Q: What does GW (G0W0@r2SCAN) give for Si7Ge2Sn5 [R3m] (pressurized to 4 GPa)?
A: The computed direct gap E_g,dir is 0.647 eV.

Q: What does PBEsol give for ordered Ge0.5Sn0.5O2 [C2] (pressurized to 7.5 GPa)?
A: The computed direct gap E_g,dir is 1.363 eV.

Q: What does LDA give for MgZnSi2O6 [P3m1]?
A: The computed direct gap E_g,dir is 1.399 eV.

Task: estimate the PBEsol result for Li5HCl4 [I4/mmm] (uniaxial strain ε = +1% along [110]).
Answer: computed direct gap E_g,dir 4.527 eV